formula & space group & case & method & remark & result \\
\hline
LiLa2TaO6 & R-3 & (11-20) surface, 8.5 Å film & HISS+SOC & doubtful: the cells may differ in a second way, such as a distortion that only some of them made, so their differences needn't come from the stated change & surface EA 2.00 eV \\
Pt5CuZn6 & Cmmm & - & DFT-r2SCAN & - & spectral width of the hyperbolic regime 0.00 eV; average imaginary part of the interband relative permittivity (800–2500 nm) 22 \\
HfCu$_{2}$Zn & P6$_{3}$/mmc, No. 194 & - & DFT-r2SCAN & - & average Bader volume of Hf 14.3 Å^3; average Bader volume of Cu 15.1 Å^3; average Bader volume of Zn 14.6 Å^3 \\
InAlO3 & R-3 & - & DFT-r2SCAN & - & isochoric specific heat capacity (298 K) 0.474 J g⁻¹ K⁻¹ \\
Ca3PtAl3Sn2 & P-62m & - & DFT-PBEsol & - & cell volume per atom 22.0 Å³/atom \\
ZnAl$_{4}$ & R$\bar{3}$m, No. 166 & - & DFT-r2SCAN & - & R at λ = 450 nm 89 %; R at λ = 550 nm 89 %; R at λ = 633 nm 86 %; R at λ = 650 nm 85 % \\
C$_{9}$H$_{6}$O$_{7}$Sr & P$\bar{1}$, No. 2 & holes in the valence band & r2SCAN + SOC & The holes are so heavy that they may hop rather than move in bands, which the calculation assumes & 600 K Seebeck coefficient when doped to 1e+18 carriers per cubic centimeter 743 μV K⁻¹; 600 K Seebeck coefficient when doped to 1e+19 carriers per cubic centimeter 544 μV K⁻¹; 600 K Seebeck coefficient when doped to 1e+20 carriers per cubic centimeter 346 μV K⁻¹; 600 K Seebeck coefficient when doped to 1e+21 carriers per cubic centimeter 146 μV K⁻¹ \\
Mg3Pd6Ag2Au & C2/m & -0.8% biaxial strain in the (001) plane & DFT-PBEsol & - & cell volume per atom 15.3 Å³/atom \\